{"compound": "C12H11Br2CuN3", "space_group": "P21", "method": "HSE06", "sizes of the largest moments within atomic spheres (Cu) [μB]": 0.68}
{"compound": "InRh2SiSr", "space_group": "P4/nmm", "method": "r²SCAN", "field gradient Vzz (Sr) [×10²¹ V/m²]": 3.80, "field gradient's asymmetry (Sr)": 0.00, "quadrupole coupling size (Sr) [MHz]": 28.0, "highest NQR line (Sr) [MHz]": 4.67, "field gradient Vzz (In) [×10²¹ V/m²]": -3.67, "field gradient's asymmetry (In)": 0.00}
{"compound": "beta-MgMoO4", "space_group": "C2/m", "system": "Nb on Mo's site, site 4i at 0.27 0 0.91", "method": "r2SCAN with HSE06 band edges", "zero phonon line (electron capture at charge 0) [eV]": 3.17, "relaxation energy (electron capture at charge 0) [eV]": 0.88, "mean phonon energy (electron capture at charge 0) [meV]": 67, "lower bound on the Huang Rhys factor (electron capture at charge 0)": 13.1, "classical barrier to nonradiative capture (electron capture at charge 0) [eV]": 1.50, "emission peak if radiative (electron capture at charge 0) [eV]": 2.30}
{"compound": "C12H8N2O4S2", "space_group": "C2/c", "method": "r2SCAN+rVV10", "field gradient Vzz (N) [×10²¹ V/m²]": -2.41, "field gradient's asymmetry (N)": 0.16, "quadrupole coupling size (N) [MHz]": 1.19, "highest NQR line (N) [MHz]": 0.940, "field gradient Vzz (S) [×10²¹ V/m²]": -24.8, "field gradient's asymmetry (S)": 0.80}
{"compound": "CsCeSeS", "space_group": "P-6m2", "method": "r2SCAN+rVV10", "energy above hull [meV/atom]": 3, "cohesive energy [eV/atom]": 4.80, "density [g/cm³]": 4.82}
{"compound": "HfMg4N8Nb3", "space_group": "R-3m", "method": "r²SCAN", "unscreened plasma energy of free electrons [eV]": 4.34, "least unscreened plasma energy over polarisations [eV]": 2.54, "lowest plasmon [eV]": 1.79, "width of clear window above plasmon [eV]": 0.60, "sunlight absorbed by an opaque piece [%]": 56, "daylight through a 10 nm film [%]": 86}
{"compound": "GeSiWZr", "space_group": "Pmm2", "method": "HSE06", "density of states within about 0.2 eV of the Fermi level [states/eV per atom]": 0.332}
{"compound": "MoNb7Ta4", "space_group": "I4/mmm", "method": "SevenNet-l3i5 (machine-learned potential)", "remark": "without LO-TO splitting", "highest zone-center phonon frequency [cm⁻¹]": 205}
{"compound": "Cr3NbO24P6", "space_group": "R3", "method": "r2SCAN+U", "Curie temperature [K]": 157, "mean field temperature [K]": 249, "Curie Weiss temperature [K]": 218, "magnon bandwidth [meV]": 180, "spin wave stiffness [meV Å²]": 271, "exchange stiffness [pJ/m]": 1.3}
{"compound": "F3Ni", "space_group": "C2", "method": "r2SCAN+U", "hole mass (at 25° from the normal to the ab plane) [m_e]": 1.3, "hole mass (at 14° from [10−1]) [m_e]": 3.3, "hole mass (along b) [m_e]": 13}
{"compound": "Ni3Au2Zn3", "space_group": "P-4m2", "system": "-0.75% uniaxial strain along [001]", "method": "r²SCAN", "calculated band gap [eV]": 0.00}
{"compound": "Ga2(SeO3)3", "space_group": "P63/m", "method": "r2SCAN shifted to the HSE06 gap", "refractive index at 589 nm (across c)": 1.69, "refractive index at 589 nm (along c)": 1.79}
{"compound": "Fe2O12Se3", "space_group": "R-3", "method": "r2SCAN+U", "rms displacement along one axis at 298 K (Fe) [Å]": 0.084, "rms displacement along one axis at 298 K (Se) [Å]": 0.082, "rms displacement along one axis at 298 K (O) [Å]": 0.122}
{"compound": "AlTaW", "space_group": "Fmm2", "method": "HISS", "calculated band gap [eV]": 0.00}
{"compound": "AsBe2P3Si2", "space_group": "C2", "method": "r²SCAN", "shear modulus [GPa]": 73, "Young's modulus [GPa]": 175}
{"compound": "CdPSbSn", "space_group": "Cc", "method": "r2SCAN+rVV10", "band centre from the valence band top (filled shells, Sb 5s) [eV]": -9.19, "electrons per atom (filled shells, Sb 5p)": 3.8, "band centre from the valence band top (filled shells, Sb 5p) [eV]": -2.32, "electrons per atom (filled shells, P 3p)": 4.1, "band centre from the valence band top (filled shells, P 3p) [eV]": -3.00}
{"compound": "Ag2BGaS4", "space_group": "I-4", "method": "r²SCAN", "remark": "signs depend on the cell's orientation", "electrons' part of the Pockels coefficient (r41) [pm/V]": -1.43, "electrons' part of the Pockels coefficient (r63) [pm/V]": -1.34, "electrons' part of the Pockels coefficient (r51) [pm/V]": 1.64, "electrons' part of the Pockels coefficient (r13) [pm/V]": 1.54}
{"compound": "6H-SiC(000-1) contacted by Zr3Cu4Si2", "method": "r²SCAN", "interface energy [J/m²]": 1.12}
{"compound": "Ni2TaAl", "space_group": "Fm-3m", "method": "r²SCAN", "shear modulus [GPa]": 66.7, "Young's modulus [GPa]": 181, "Poisson ratio": 0.36, "density [g/cm³]": 10.3, "hydrostatic bulk modulus [GPa]": 211, "universal anisotropy index": 1.5}
{"compound": "GaPd2Pt", "space_group": "Fmmm", "method": "r²SCAN", "absorption of a small sphere in water (400 to 700 nm) [μm²/μm³]": 15, "absorption of a small sphere in water (700 to 1350 nm) [μm²/μm³]": 4.5}
{"compound": "Ca2CuGe2", "space_group": "C2/m", "system": "-0.5% [100] uniaxial strain", "method": "PET-OMat-S (machine-learned potential)", "volume [Å³ per atom]": 21.6}
{"compound": "Cd2H6Sr", "space_group": "P-31m", "method": "GGA-PBEsol", "volume [Å³ per atom]": 13.7}
{"compound": "PtSbSi", "space_group": "Pbca", "method": "r²SCAN", "bulk over shear modulus": 1.58, "longitudinal sound speed [km/s]": 5.05, "transverse sound speed [km/s]": 2.96, "mean sound speed [km/s]": 3.28, "Debye temperature [K]": 363, "minimum lattice thermal conductivity [W/(m K)]": 0.84}
{"compound": "Rh3Te4", "space_group": "C2/m", "system": "(20-1) surface, Te-terminated, with Rh, Te and Rh beneath", "method": "r²SCAN", "tensile surface stress averaged over directions [N/m]": 1.2}
{"compound": "PZr2", "space_group": "Cmmm", "method": "r²SCAN", "mean Bader basin volume (Zr) [Å³]": 17.2, "mean Bader basin volume (P) [Å³]": 22.7}
{"compound": "C28H18N4O8Zn2", "space_group": "P-1", "method": "r2SCAN+rVV10 shifted to the HSE06 gap", "onset of direct absorption at 1 per μm [eV]": 4.04, "calculated onset above band gap [eV]": 0.01, "onset of direct absorption at 10 per μm [eV]": 4.53, "direct absorption at 589 nm [per μm]": 0.00, "efficiency of an ideal solar cell 0.5 μm thick by direct absorption [%]": 0.0}
{"compound": "C3H4Cl2N4O4", "space_group": "Cc", "method": "r2SCAN+rVV10", "electron mass (at 11° from [101]) [m_e]": 4.3, "electron mass (at 9° from [10−1]) [m_e]": 22}
{"compound": "MgTi0.5Ge0.5O3", "space_group": "R-3", "system": "disordered solid solution", "method": "HSE06", "calculated band gap with spin-orbit coupling [eV]": 5.29}
{"compound": "B4CaF2O6", "space_group": "P-1", "method": "r2SCAN+rVV10", "calculated band gap [eV]": 6.52}
{"compound": "scheelite-type KO4Re", "system": "(101) surface, K-terminated, with O beneath, from the bulk band edges", "method": "HSE06", "surface electron affinity [eV]": 2.07}
{"compound": "Co3Ir4Ru", "space_group": "P4/mmm", "method": "r²SCAN", "resistivity times mean free path along worst axis [×10⁻¹⁶ Ω m²]": 13.9, "spin polarisation of current [%]": 8}
{"compound": "Ag3LaS3", "space_group": "R-3", "method": "r2SCAN shifted to the HSE06 gap", "calculated onset above band gap [eV]": 0.07, "onset of direct absorption at 10 per μm [eV]": 3.34, "direct absorption at 589 nm [per μm]": 0.00, "efficiency of an ideal solar cell 0.5 μm thick by direct absorption [%]": 15.6}